Computed values

MACE-MPA-0 (machine-learned potential) gives CrCu5P (P4/mmm) (remark: not the ground state) a unit cell volume of 93.56 Å³ and a number of formula units Z of 1.
LDA predicts that orthorhombic O4 Sn3 Zn1 (Pmm2) has a cell volume V of 133.2 Å³, a number of formula units Z of 1 and a volume per atom of 16.65 Å³.
vdW-DF predicts that trigonal As2 Hg1 O6 (P-31m) has a unit-cell volume of 115.0 Å³ and a number of atoms in the cell of 9.
r²SCAN gives cubic ordered CoSi1.5Ge0.5 (Pn-3m) a unit cell volume of 155.5 Å³ and a number of atoms in the cell of 12.
PBEsol predicts that Ag5In2Sn2 (P-1) has a volume of the unit cell of 180.9 Å³ and a number of formula units Z of 1.
LDA predicts that NaAsF4 (R-3m) has a cell volume (hexagonal axes, Z = 3) of 213.8 Å³.
MS1 gives In5AlN4Sb2 (P3m1) a unit cell volume (12 atoms) of 228.5 Å³.
r²SCAN predicts that hexagonal K1 Nb1 S2 (P6_3/mmc) has a volume of the unit cell of 161.4 Å³, a number of atoms in the cell of 8 and a volume per atom of 20.17 Å³.
PET-OMAD-S (machine-learned potential) predicts that rhombohedral Cu5 Pt3 (R-3m) has a unit-cell volume (hexagonal axes) of 310.6 Å³, a number of formula units Z of 3 and a volume per atom of 12.94 Å³.
PBEsol gives monoclinic La3 O12 Sc4 Y1 (Pm) a conventional cell volume of 257.4 Å³ and a number of formula units Z of 1.
optB88-vdW gives monoclinic Li2 S1 Sn1 Te3 Zn1 (Cm) a unit cell volume of 461.5 Å³, a number of atoms in the cell of 16 and a volume per atom of 28.85 Å³.
PBE predicts that rhombohedral Al1 O3 Y1 (R32) has a unit-cell volume (hexagonal axes, Z = 6) of 349.1 Å³ and a volume per atom of 11.64 Å³.
PBE predicts that tetragonal Li2 S4 Sn1 Zn1 (I-42m) has a volume of the conventional unit cell of 347.3 Å³, a number of atoms in the cell of 16 and a volume per atom of 21.71 Å³.
r²SCAN gives hexagonal Ag3 Ba1 Ga2 (P6/mmm) a cell volume of 132.5 Å³ and a number of atoms in the cell of 6.
r²SCAN predicts that orthorhombic Ag5 Ir1 La6 (Cmmm) has a cell volume of 643.4 Å³ and a number of formula units Z of 2.
PBEsol predicts that CuPt-ordered GaInAs2 (R3m) has a volume of the conventional unit cell (hexagonal axes, 12 atoms) of 306.3 Å³ and a volume per atom of 25.53 Å³.
r2SCAN+U+rVV10 predicts that orthorhombic CuGeO3 has a cell volume (Z = 2) of 116.4 Å³.
MACE-MPA-0 (machine-learned potential) gives orthorhombic ordered Hf0.5Zr0.5OSe (Pmm2) a volume of the unit cell (6 atoms) of 122.1 Å³ and a volume per atom of 20.36 Å³.
PET-OMAD-S+D3(BJ) (machine-learned potential) predicts that monoclinic As2 B4 Ga1 N3 (Cm) has a conventional cell volume (20 atoms) of 256.0 Å³.
r2SCAN+rVV10 predicts that monoclinic Bi2 Br4 O2 Pt1 (P2_1/m) has a cell volume V (Z = 2) of 412.7 Å³.
SevenNet-0 (machine-learned potential) predicts that chalcopyrite CuAlSe2 has a unit cell volume (Z = 4) of 355.8 Å³ and a volume per atom of 22.24 Å³.
PBEsol predicts that beta-Y2Si2O7 (C2/m) has a conventional cell volume (22 atoms) of 285.1 Å³.
r²SCAN predicts that tetragonal In1 Ni6 Ta1 (P4/mmm) has a volume of the conventional unit cell (Z = 1) of 98.08 Å³.
r2SCAN+rVV10 predicts that hexagonal Br2 F1 La1 (P6_3/mmc) has a cell volume (Z = 2) of 213.7 Å³.
HSE06 gives monoclinic Ag2 As1 Cu1 S4 (Pc) a conventional cell volume of 342.2 Å³ and a number of formula units Z of 2.
r²SCAN gives orthorhombic Mg3 O4 Rb2 (Ibam) a cell volume V of 583.9 Å³ and a number of formula units Z of 4.
r2SCAN+rVV10 predicts that hexagonal Mo2 N3 Sr1 (P-6m2) has a unit cell volume (Z = 1) of 68.16 Å³.
r2SCAN+D3(BJ) predicts that TiS2I2 (C2/m) has a cell volume V of 577.1 Å³ and a number of formula units Z of 4.
PBEsol gives TiNiSi-type ScRuSi a volume of the conventional unit cell of 188.0 Å³ and a number of atoms in the cell of 12.
HSE06 gives Lu2TeO6 (P42/mnm) a conventional cell volume of 235.1 Å³, a number of formula units Z of 2 and a volume per atom of 13.06 Å³.
r²SCAN gives InAs (Pa-3) a unit cell volume (16 atoms) of 417.5 Å³.
r²SCAN predicts that tetragonal Ge6 La1 Y2 (P-4m2) has a unit cell volume (9 atoms) of 199.7 Å³.